formula, symmetry, functional, conventional cell volume (Z = 2) [Å³]
NaAgGa₂S₄, "I4̄2m, no. 121", DFT (PBEsol), 347.4